First-principles data

We ran HSE06 with spin–orbit coupling on free carriers (electrons) in 4H-stannic sulfide in P63mc, no. 186 and found that its (PF/τ)_max (600 K, abs(S) ≥ 100 μV/K) is 28 ×10¹⁰ W/(m K² s).
When free carriers (electrons) in In2P2O7 in P21/c, no. 14 is calculated with r²SCAN with spin–orbit coupling, the peak thermoelectric power factor per relaxation time at 300 K is 6.9 ×10¹⁰ W/(m K² s), the peak thermoelectric power factor per relaxation time at 600 K is 15 ×10¹⁰ W/(m K² s) and the peak thermoelectric power factor per relaxation time at 900 K is 18 ×10¹⁰ W/(m K² s).
When holes in the valence band of brannerite-type cadmium metavanadate is calculated with HSE06 with spin–orbit coupling, the (PF/τ)_max (300 K, abs(S) ≥ 100 μV/K) is 13 ×10¹⁰ W/(m K² s).
We ran r²SCAN with spin–orbit coupling on free carriers (electrons) in PtAsP in P213, no. 198 (remark: The undoped crystal's own electrons and holes change the coefficient by 10 μV/K or more up to 10¹⁹ per cm³ at 900 K, and the second set's often at heavier doping and lower temperature too. Those values hang on the gap, and on giving electrons and holes the same relaxation time. r2SCAN usually makes a gap too narrow. HSE06 gives these bands a gap of 1.10 eV) and found that its peak thermoelectric power factor per relaxation time at 300 K is 16 ×10¹⁰ W/(m K² s), its peak thermoelectric power factor per relaxation time at 600 K is 50 ×10¹⁰ W/(m K² s) and its peak thermoelectric power factor per relaxation time at 900 K is 92 ×10¹⁰ W/(m K² s).